First-principles data

[GFN1-xTB (tight binding)] gray tin (Sn): cell volume = 275.4 Å³, number of atoms in the cell = 8
[CHGNet 0.3.0 (machine-learned potential)] Al1 Be4 Cu1 (space group F-43m, cubic): volume of the unit cell (Z = 4) = 231.8 Å³